- NbTiSi₂ [Cmmm]: DFT-PBE unit cell volume 122.5 Å³, number of atoms in the cell 8
- MoVC₂ [P3̄m1]: DFT-PBEsol cell volume V 38.83 Å³, number of atoms in the cell 4
- Cu₂GaMnSe₄ [I4̄2m]: DFT-r2SCAN cell volume V (Z = 2) 353.6 Å³, volume per atom 22.10 Å³
- In3Se4 [P-43m]: r2SCAN+rVV10 cell volume V (7 atoms) 212.8 Å³, volume per atom 30.40 Å³
- hafnia [Pbcn]: PET-MAD-S 1.6 (machine-learned potential) unit cell volume (Z = 4) 146.8 Å³
- Cs₂Hg₂Br₂I₃Cl [Pm]: DFT-PBEsol unit-cell volume (10 atoms) 432.5 Å³
- Ba3MgTa2O9 [P-3m1]: DFT-HSE06 unit cell volume 204.8 Å³, number of atoms in the cell 15
- CrB-type calcium monosilicide: DFT-PBEsol cell volume V 184.0 Å³, number of atoms in the cell 8
- AuAl₅S₈ [F4̄3m]: DFT-r2SCAN conventional cell volume 1027 Å³, number of atoms in the cell 56, volume per atom 18.34 Å³
- Ag₈TiS₆ [Pmn2₁]: DFT-r2SCAN unit-cell volume (30 atoms) 609.3 Å³, volume per atom 20.31 Å³
- Ta3W2Mo3 [Immm]: DFT-r2SCAN cell volume 263.0 Å³, number of atoms in the cell 16
- GeSb₂O₆ [P312]: r2SCAN+rVV10 cell volume V 110.2 Å³, number of atoms in the cell 9
- Ca2TiO4 [I4/mmm]: r2SCAN+rVV10 unit-cell volume (14 atoms) 171.9 Å³
- Ga5AlN4P2 [Cm]: DFT-PBE unit-cell volume 342.2 Å³, number of formula units Z 2, volume per atom 14.26 Å³
- monoclinic zirconium dioxide [P2₁/c]: SevenNet-0 (machine-learned potential) cell volume V 146.6 Å³, number of atoms in the cell 12
- Sr2PI [R-3m]: DFT-HSE06 unit-cell volume (hexagonal axes) 417.9 Å³, number of formula units Z 3, volume per atom 34.82 Å³